Simulation summary

* YNiGe$_2$ (yttrium nickel germanide) in R-3m, No. 166: PBEsol mean ρ$_0$ × λ over crystal directions 17.05 10⁻¹⁶ Ω m², ρ$_{0λ}$ within the basal plane 17.59 10⁻¹⁶ Ω m², product of resistivity and electron mean free path along the c direction 16.07 10⁻¹⁶ Ω m², ν$_H$ 0.303, longitudinal sound velocity v$_l$ (polycrystalline) 5.065 km s⁻¹, transverse acoustic velocity v$_T$ in polycrystalline form 2.692 km s⁻¹
* RbNaNpCl$_6$ (rubidium sodium neptunium chloride) in P-31c, No. 163: HSE06 calculated VBM–CBM gap 3.72 eV
* ordered WSe$_{1.25}$Te$_{0.75}$ in P3m1, No. 156: HSE06 calculated VBM–CBM gap 0.86 eV
* Sr$_2$AgIn$_3$Ga$_4$ intermetallic in P-4m2, No. 115: r2SCAN average net Bader charge per Sr atom 1.39 e, average net Bader charge per Ag atom -0.50 e, average net Bader charge per In atom -0.26 e, average net Bader charge per Ga atom -0.37 e